{"formula": "MnRh2Te4", "sg": "Fd-3m", "xc": "r²SCAN+rVV10", "energy above the convex hull [meV atom⁻¹]": 43, "atomization energy per atom [eV/atom]": 4.04, "D_calc [g/cc]": 7.28, "formation energy E_f calculated with spin–orbit coupling (SOC) [eV/atom]": -0.437}
{"formula": "monoclinic NaBC6H3F5", "sg": "P21", "xc": "r²SCAN+rVV10", "energy above the convex hull [meV atom⁻¹]": 727, "atomization energy per atom [eV/atom]": 4.80, "D_calc [g/cc]": 1.96}
{"formula": "SrTiTeO6", "sg": "P312", "xc": "r²SCAN", "energy above the convex hull [meV atom⁻¹]": 0.0, "atomization energy per atom [eV/atom]": 5.32, "D_calc [g/cc]": 4.76, "formation energy E_f calculated with spin–orbit coupling (SOC) [eV/atom]": -2.448}
{"formula": "monoclinic Np(SO4)2", "sg": "C2/m", "xc": "r²SCAN", "energy above the convex hull [meV atom⁻¹]": 0.0, "atomization energy per atom [eV/atom]": 4.95, "D_calc [g/cc]": 5.48, "formation energy E_f calculated with spin–orbit coupling (SOC) [eV/atom]": -1.950}
{"formula": "monoclinic PbCuP2O7", "sg": "P21/c", "xc": "r²SCAN", "energy above the convex hull [meV atom⁻¹]": 0.0, "atomization energy per atom [eV/atom]": 5.03, "D_calc [g/cc]": 5.28, "formation energy E_f calculated with spin–orbit coupling (SOC) [eV/atom]": -1.960}
{"formula": "trigonal NaCoZnH6", "sg": "P312", "xc": "r²SCAN", "energy above the convex hull [meV atom⁻¹]": 0.0, "atomization energy per atom [eV/atom]": 2.50, "D_calc [g/cc]": 3.12}
{"formula": "tetragonal Li2CaZrF8", "sg": "I-4", "xc": "r²SCAN", "energy above the convex hull [meV atom⁻¹]": 0.0, "atomization energy per atom [eV/atom]": 5.34, "D_calc [g/cc]": 3.61}
{"formula": "orthorhombic YbCN2", "sg": "Pnma", "xc": "r²SCAN", "energy above the convex hull [meV atom⁻¹]": 9, "atomization energy per atom [eV/atom]": 5.76, "D_calc [g/cc]": 6.43, "formation energy E_f calculated with spin–orbit coupling (SOC) [eV/atom]": -0.939}